DFT results

compound; space group; functional; result
YTaSbO; P4/nmm, no. 129; TM; unit cell volume (Z = 2) 153.0 Å³
CaPu3Br8; R-3m; r2SCAN+rVV10; "unit cell volume (hexagonal axes, Z = 3) 1208 Å³; volume per atom 33.55 Å³"